Task: estimate the the study of a defect (r2SCAN, along one configuration coordinate) result for copper-site nickel in copper(I) tetrathiophosphate (Cu₃PS₄) (space group Pmn2₁).
Answer: defect electron-phonon coupling strength (Huang-Rhys S) 4.1 and acceptor-related photoluminescence bandwidth (room temperature) 0.23 eV

Task: estimate the the study of a defect (r2SCAN+rVV10, along one configuration coordinate) result for sulfur-site phosphorus in LiCd₂Zn₂AlS₆ (space group P1).
Answer: defect electron-phonon coupling strength (Huang-Rhys S) 14.2 and acceptor-related photoluminescence bandwidth (room temperature) 0.37 eV